Computed values

r²SCAN+rVV10 with HSE06 band edges run on MgO(100)/LaYO3(001) interface, lattice match 2 finished: VBO (film relative to the substrate) = 0.0599 eV, CBO (film relative to the substrate) = 0.397 eV
r²SCAN+SOC run on ZrCuSiP [P4/nmm], electrons (remark: The undoped crystal's own electrons and holes change the coefficient by 10 μV/K or more up to 10²¹ per cm³ at 300 K, up to 10²¹ at 600 K and up to 10²¹ at 900 K, and the second set's often at heavier doping and lower temperature too. Those values hang on the overlap, and on giving electrons and holes the same relaxation time. r2SCAN can close a real gap. HSE06 gives these bands no gap) finished: 900 K Seebeck coefficient when doped to 1e+18 carriers per cubic centimeter = -16 μV/K, 900 K Seebeck coefficient when doped to 1e+19 carriers per cubic centimeter = -16 μV/K, 900 K Seebeck coefficient when doped to 1e+20 carriers per cubic centimeter = -16 μV/K, 900 K Seebeck coefficient when doped to 1e+21 carriers per cubic centimeter = -15 μV/K
HSE06 with spin-orbit coupling run on β-strontium cyanamide, structure relaxed at the r²SCAN level finished: calculated energy band gap = 4.4 eV
r²SCAN+rVV10 run on C6H9BrN4O [P-1] finished: density of states effective mass for electrons = 4.3 m_e, CB effective density of states at 300 K = 2.2e+20 cm^-3, energy offset of the second conduction band from the first = 0.19 eV, effective hole mass = 4.5 m_e, hole DOS mass m_dh = 9.0 m_e, valence band effective density of states N_v at 300 K = 6.8e+20 cm^-3
r2SCAN run on Y3Zr3NiTe2 [P-62m] finished: EFG V_zz (Y) = -6.88 ×10²¹ V/m², EFG asymmetry parameter η at the Y site = 0.70, EFG V_zz (Zr) = -5.73 ×10²¹ V/m², EFG asymmetry parameter η at the Zr site = 0.42, absolute value of the nuclear quadrupole coupling constant of zirconium = 24.4 MHz, highest-frequency Zr NQR line = 7.08 MHz
r2SCAN run on Ba3Ga4Sn4 [Immm] finished: n(Sn 5s) per atom summed over filled states = 1.4, Sn 5s-band center vs. E_F (occupied states) = -7.51 eV, n(Sn 5p) per atom summed over filled states = 3.0, Sn 5p-band center vs. E_F (occupied states) = -2.82 eV
r2SCAN run on ordered GaAs0.8Sb0.2 [I-4] finished: calculated energy band gap = 0.8 eV
r2SCAN run on Yb3GeO [Pnma] finished: Yb 5d PDOS at E_F (states/eV/Yb atom) = 0.060, Yb 4f PDOS at E_F (states/eV/Yb atom) = 0.40, Ge 4s PDOS at E_F (states/eV/Ge atom) = 0.002, Ge 4p PDOS at E_F (states/eV/Ge atom) = 0.037, O 2p PDOS at E_F (states/eV/O atom) = 0.014
HSE06 run on RbKZn2P2 [P-3m1] finished: calculated lowest direct bandgap = 1.518 eV
r2SCAN run on ScRhO3 [Cmcm] finished: n(Sc 3d) per atom summed over filled states = 1.2, mean energy of the filled scandium 3d states measured from the valence band edge = -4.29 eV, n(Rh 4d) per atom summed over filled states = 7.3, mean energy of the filled rhodium 4d states measured from the valence band edge = -2.56 eV, n(O 2p) per atom summed over filled states = 4.9, mean energy of the filled oxygen 2p states measured from the valence band edge = -4.27 eV
r2SCAN run on La3Cu2Sn4 [C2/m] finished: ρλ product along the least favorable axis = 52.0 ×10⁻¹⁶ Ω m²
GW (G0W0 from PBE) run on silicon finished: calculated energy band gap = 1.2 eV [measured: band gap 1.12 eV (adamantine, 300 K)]
r2SCAN run on BaZn(CO3)2 [R-3], (10-14) surface plane, O-terminated, with O and CO beneath finished: vertical relaxation of surface oxygen (negative towards the centre of the slab) = -0.13 Å
r²SCAN+rVV10 with HSE06 band edges run on film of Zr(0001) on Sb2Se3(100) (remark: this method failed a lab check: a barrier's change between two metals on one substrate) finished: Schottky barrier Φ_n = 0.490 eV, Schottky barrier Φ_p = 0.851 eV
r2SCAN run on Heusler YPd2In finished: Y 4d PDOS at E_F (states/eV/Y atom) = 0.60, Pd 4d PDOS at E_F (states/eV/Pd atom) = 0.22, In 5s PDOS at E_F (states/eV/In atom) = 0.048, In 5p PDOS at E_F (states/eV/In atom) = 0.61
SevenNet-l3i5 (machine-learned potential) run on Ba3HfMn2O9 [P3m1] finished: isotropic shear modulus μ (Hill approximation) = 78.49 GPa, E_VRH = 195.3 GPa, ν_VRH = 0.244, polycrystalline longitudinal elastic wave velocity v_l = 5.771 km/s, isotropic aggregate V_S = 3.357 km/s, θ_D^el = 466.6 K
PET-MAD-S 1.6 (machine-learned potential) run on BaLaAgSe3 [P21/m] finished: atomic volume = 30 Å3/atom
r²SCAN+U run on Ca3CdFe12Ti16O48 [R3] finished: elastic shear modulus = 101 GPa, Young's modulus (Y) = 261 GPa
PBEsol run on silicon diselenide [I-42d] finished: enthalpy of formation = -0.4 eV atom⁻¹ [measured: SiSe2 (phase not stated): formation enthalpy -177.6 kJ/mol, or -0.6136 eV/atom (single crystal, 298.15 K, fluorine combustion calorimetry)]
r²SCAN+SOC run on CoRhPt2 [Cmmm] finished: spin magnetization = 0.68 T
r2SCAN run on zinc oxide [P3m1] finished: elastic tensor component C11 = 215 GPa, elastic tensor component C12 = 128 GPa, elastic tensor component C13 = 108 GPa, elastic tensor component C33 = 233 GPa, elastic tensor component C44 = 36.3 GPa, elastic tensor component C14 = -13.7 GPa
r²SCAN+rVV10 run on PtSi2O4 [P21/c], -2% [100] uniaxial strain finished: a = 4.578 Å, b = 5.700 Å, length of lattice vector c = 6.212 Å, D_calc = 7.181 g/cm^3, mean nearest-neighbour distance = 1.784 Å, shortest O–X distance (X in the first shell) = 1.740 Å
r2SCAN run on ThNbC2 [R-3m] finished: atomic volume = 15 Å3/atom
LAK run on CrClBr2 [C2/m], 2D form, 2-layer slab finished: max. atomic spin moment m_s = 3.003 Bohr magnetons
r²SCAN shifted to the HSE06 gap run on Rb2IrO2F4 [C2/m] finished: n(589 nm) at 47° from the b axis = 1.52, n(589 nm) at 46° from the b axis = 1.82, refractive index at 589 nm in a direction 35° from the a axis = 2.49
GW (G0W0 from HSE06) run on BaCdAsF [P4/nmm], +0.75% [001] uniaxial strain finished: calculated lowest direct bandgap = 1.984 eV
r²SCAN+rVV10 run on Ag4Se [P21/c] finished: D_calc = 9.24 g/cm^3, E_hull (compound itself excluded from the hull) = 25 meV atom⁻¹, atomization energy per atom = 3.13 eV atom⁻¹, density of states at the Fermi level = 0.18 per eV per atom
HSE06 run on MgPtO3 [C2/m] finished: calculated E_g^dir = 3.66 eV
r2SCAN run on Li2ZnSi [P63/mmc] finished: real permittivity ε′ at 633 nm = 15, imaginary part of the dielectric function at 633 nm = 4.8
r2SCAN run on SmScSi [I4/mmm] finished: elongation of the equilibrium morphology = 1, flatness of the equilibrium crystal shape = 1.34, fraction of the Wulff shape covered by the predominant {hkl} family = 45 %, area-averaged γ of the equilibrium crystal shape (ECS) = 1.13 J/m^2, ΔE_f (5 nm particle) = -0.504 eV atom⁻¹, equilibrium crystal shape (ECS) sphericity Ψ = 0.91
v2-sregTM run on Sc2TiMnAu8 [I4/mmm] finished: density of states N(E) averaged over approximately E_F ± 0.4 eV = 0.369 states/eV per atom, DOS spin polarization near E_F = 5.37 %, max. atomic spin moment m_s = 4.051 Bohr magnetons
r2SCAN run on YTaCo [P4/nmm] finished: EFG V_zz (Co) = -3.44 ×10²¹ V/m², EFG asymmetry parameter η at the Co site = 0.00, absolute value of the nuclear quadrupole coupling constant of cobalt = 34.9 MHz, highest-frequency Co NQR line = 7.49 MHz